DFT results

NbNiRh (space group Amm2) | r2SCAN meta-GGA | density of states at the Fermi level: 0.52 per eV per atom
Ba6Ag5Ge (space group Immm) | r2SCAN meta-GGA | density of states at the Fermi level: 0.78 per eV per atom
La3Fe2Ge2N3 (space group I4/mmm) | r2SCAN meta-GGA | density of states at the Fermi level: 0.28 per eV per atom
PdCu6Zn (space group P-6m2) | r2SCAN meta-GGA | density of states at the Fermi level: 0.31 per eV per atom
BaNp6F25 (space group R-3m) | r2SCAN+U | density of states at the Fermi level: 0.34 per eV per atom
Hf2Co2Ir (space group P4/mbm) | r2SCAN meta-GGA | density of states at the Fermi level: 0.73 per eV per atom
CaRh6P4 (space group P-6m2) | r2SCAN meta-GGA | density of states at the Fermi level: 0.47 per eV per atom
VRu2Pt (space group P4/mmm) | r2SCAN meta-GGA | density of states at the Fermi level: 0.78 per eV per atom
NiZnGe (space group P4/nmm) | r2SCAN meta-GGA | density of states at the Fermi level: 0.50 per eV per atom
HfNb (space group P4/nmm) | r2SCAN meta-GGA | density of states at the Fermi level: 1.40 per eV per atom
Rb2MnNp2Te6 (space group C2/m) | r2SCAN+rVV10 | density of states at the Fermi level: 0.61 per eV per atom
V4CrAl3 (space group Pmmm) | r2SCAN meta-GGA | density of states at the Fermi level: 0.63 per eV per atom
Sc8PSe4S3 (space group R-3m) | r2SCAN meta-GGA | density of states at the Fermi level: 0.48 per eV per atom
Bi4AuTe7 (space group P-3m1) | r2SCAN+rVV10 | density of states at the Fermi level: 0.59 per eV per atom
Ca3NiGa3Si2 (space group P-62m) | r2SCAN meta-GGA | density of states at the Fermi level: 0.29 per eV per atom
La5Si3O (space group P63/mcm) | r2SCAN meta-GGA | density of states at the Fermi level: 0.51 per eV per atom
La2Zn2InGa (space group P3m1) | r2SCAN meta-GGA | density of states at the Fermi level: 0.095 per eV per atom
Nb12VSn3 (space group Pmmm) | r2SCAN meta-GGA | density of states at the Fermi level: 0.98 per eV per atom
NbRuPt (space group Cmcm) | r2SCAN meta-GGA | density of states at the Fermi level: 0.89 per eV per atom
Sr3Pt2Sn3 (space group Cmcm) | r2SCAN meta-GGA | density of states at the Fermi level: 0.62 per eV per atom
Ba2CuP2 (space group C2/m) | r2SCAN+rVV10 | density of states at the Fermi level: 0.024 per eV per atom
Ag2ZnIn (space group P4mm) | r2SCAN meta-GGA | density of states at the Fermi level: 0.26 per eV per atom
LaBi5 (space group Cmmm) | r2SCAN+rVV10 | density of states at the Fermi level: 0.51 per eV per atom
Sr3Pt8Au (space group R3m) | r2SCAN meta-GGA | density of states at the Fermi level: 0.65 per eV per atom
Zn2In2Ga3 (space group C2/m) | r2SCAN meta-GGA | density of states at the Fermi level: 0.34 per eV per atom
Y2AuSi (space group Amm2) | r2SCAN meta-GGA | density of states at the Fermi level: 0.33 per eV per atom
Zn2Ga4Al5 (space group P-1) | r2SCAN meta-GGA | density of states at the Fermi level: 0.32 per eV per atom
La2NiIn (space group P4/mmm) | r2SCAN meta-GGA | density of states at the Fermi level: 0.68 per eV per atom
La2Cu2Zn (space group C2/c) | r2SCAN meta-GGA | density of states at the Fermi level: 0.83 per eV per atom
SrCr5S8 (space group Cm) | r2SCAN meta-GGA | density of states at the Fermi level: 0.27 per eV per atom
RhPt8 (space group I4/mmm) | r2SCAN meta-GGA | density of states at the Fermi level: 1.19 per eV per atom
YCu4 (space group I4/mmm) | r2SCAN meta-GGA | density of states at the Fermi level: 0.40 per eV per atom